DFT results

[DFT-r2SCAN] GaAs3O9 (space group Cc): elastic tensor component C44 = 34.3 GPa, elastic tensor component C55 = 39.6 GPa, elastic tensor component C66 = 49.6 GPa, elastic tensor component C15 = -14.7 GPa, elastic tensor component C25 = -3.9 GPa, elastic tensor component C35 = -2.9 GPa
[DFT-r2SCAN] Zn4AuBa5 (space group P4/mmm): elastic tensor component C11 = 43.9 GPa, elastic tensor component C12 = 16.0 GPa, elastic tensor component C13 = 15.0 GPa, elastic tensor component C33 = 43.1 GPa, elastic tensor component C44 = 15.5 GPa, elastic tensor component C66 = 17.0 GPa